| formula | symmetry | theory | result |
|---|---|---|---|
| Al4PAsSb2 | R3m | PBEsol | cell volume (hexagonal axes) 605.7 Å³; number of formula units Z 3 |
| La4CSeS2 | P2/m | r2SCAN+rVV10 | unit cell volume 201.0 Å³; number of formula units Z 1 |